Compound & Symmetry & Theory & Result \\
\hline
TaVMn2Fe2Ge2 & P-4m2 & r²SCAN & magnetic transition temperature (MFA) 1320 K; paramagnetic Curie temperature θ$_{p}$ -426 K \\
Cs3KCd2F9 & P-3m1 & r²SCAN & magnetic transition temperature (MFA) 213 K; paramagnetic Curie temperature θ$_{p}$ 209 K; magnon band width 1580 meV \\